monoclinic KNaLaCl5 (C2/c, #15)
functional: r2SCAN+rVV10
hole mass 2° off [10−1]: 1.5 m0
mh* (∥ b): 26 m0
hole mass 10° off [101]: 38 m0

Zr2Pd3Te10 (P-1), neutral Zr vacancy, 30-atom cell
functional: rVV10
density of states within about 0.4 eV of the Fermi energy: 0.499 states/eV per atom

monoclinic BaYAuTe3 (P21/m, #11)
functional: PET-OMAD-S (machine-learned potential)
compression modulus: 37 GPa

tetragonal SrNi4Sn2 (I4/mcm, #140)
functional: DFT (r2SCAN)
closest Ni–Ni contact distance: 2.49 angstrom
distance between the nearest nickel and tin atoms: 2.59 angstrom
distance between the nearest strontium and nickel atoms: 3.13 angstrom

orthorhombic MnGeO4(110) surface (Cmmm, #65), O termination above Mn, from the bulk band edges
functional: hybrid DFT (HSE06)
surface ionization potential: 8.86 eV

rhombohedral YPt4Al3 (R-3m, #166)
functional: DFT (r2SCAN)
electric field gradient Vzz at Y: -0.88 ×10²¹ V/m²
EFG asymmetry (Y): 0.00

cubic V6PtGa (Pm-3, #200)
functional: DFT (r2SCAN)
mean net atomic charge of V from Bader analysis: 0.58 e
mean net atomic charge of Pt from Bader analysis: -2.34 e
mean net atomic charge of Ga from Bader analysis: -1.16 e

triclinic C13H10ClNO3S (P-1, #2)
functional: r2SCAN+rVV10
abs(CQ) for S: 10.2 MHz
maximum sulfur nuclear quadrupole resonance (NQR) frequency: 5.17 MHz
electric field gradient Vzz at Cl: 34.7 ×10²¹ V/m²
EFG asymmetry (Cl): 0.11
abs(CQ) for Cl: 68.6 MHz
maximum chlorine nuclear quadrupole resonance (NQR) frequency: 34.4 MHz

MgCd2HgSe4 (I-42m), -2.4% biaxial strain in the (001) plane
functional: DFT-PBEsol
lowest q = 0 optical phonon frequency ν_opt (minus sign if imaginary): 30.94 cm^-1

cubic NbMoRuCu (F-43m, #216)
functional: WC
density of states within about 0.2 eV of the Fermi energy: 1.302 states/eV per atom
average Fermi velocity: 2.682 10⁵ m/s

YAg2Ga2 (I4/mmm)
functional: hybrid DFT (HSE06)
remark: without LO-TO splitting
maximum zone-center phonon frequency (no LO-TO splitting): 248 cm^-1

orthorhombic Ti4O3N2 (Pmmn, #59)
functional: DFT (r2SCAN)
largest atom-resolved magnetic moment: 0.32 μB
net magnetization: 0.00 T
magnitude of the spin polarization at the Fermi level: 0.00 %
FM stabilisation energy against the most favourable competing order: -7 meV per magnetic atom

monoclinic FeRh2Se4 (C2/m, #12)
functional: DFT (r2SCAN)
maximum spin moment within an atomic sphere: 3.25 μB

orthorhombic MgHgZnS3(010) surface (Imm2, #44), 8.0 Å thick
functional: SCAN
surface ionization potential: 6.02 eV

Ba3Hf2TiO9 (P-3m1)
functional: DFT (r2SCAN)
Fröhlich coupling constant α for electrons: 2.66
electron polaron stabilization energy: 205 meV
electron polaron effective mass: 1.6 m0
hole polaron coupling constant (Froehlich alpha): 3.63
polaron binding energy for holes: 285 meV
polaron effective mass mp* (holes): 4.6 m0

rhombohedral PtGaO2 (R-3m, #166)
functional: DFT (r2SCAN)
ε″ (interband, 3 eV): 5.6
ε″ (interband, 5 eV): 1.8

triclinic C12H24N2Te2 (P-1, #2)
functional: HSE06+D3
ρ: 1.862 g/cm^3
mean nearest-neighbor separation: 1.145 angstrom
length of lattice vector a: 4.815 angstrom
unit-cell edge length b: 6.364 angstrom
c-axis lattice parameter: 13.82 angstrom
mean first-shell distance at the Te site: 2.051 angstrom

CoAl2O4(100) on top of Si(100), lattice match 2
functional: r2SCAN+rVV10
W_sep: 2.39 J/m²
shortest interatomic distance across the interface: 1.69 angstrom
interface dipole (ID): 0.651 eV

rhombohedral La2ZnHfO6 (R-3, #148)
functional: DFT (r2SCAN)
5d orbital population per Hf atom (occupied states): 1.7
occupied Hf 5d band center relative to the valence band maximum: -3.11 eV
2p orbital population per O atom (occupied states): 4.9
occupied O 2p band center relative to the valence band maximum: -2.17 eV

cotunnite-type CaH2
functional: DFT (r2SCAN)
C11: 93.2 GPa
C12: 19.3 GPa
C13: 23.1 GPa
C22: 99.7 GPa
C23: 30.5 GPa
C33: 103 GPa

cubic Y2O3 (Ia-3, #206), F-for-O substitution, at the chemical potential limit most favorable to the defect
functional: r2SCAN with HSE06 band edges
remark: further charges may be stable
ΔHf (EF = E_VBM + Eg/2): -1.47 eV

Ti10Ga6N (P-31m), Al substituting for Ga, 16.7% Al
functional: WC
density of states within about 0.4 eV of the Fermi energy: 0.955 states/eV per atom

rhombohedral Ag7RhF12 (R-3, #148)
functional: DFT (r2SCAN)
net magnetization: 0.078 T
spin polarisation at the Fermi level: -91 %

trigonal YMgZn2Ga2 (P-3m1, #164)
functional: DFT (r2SCAN)
enthalpy of formation: -0.45 eV/atom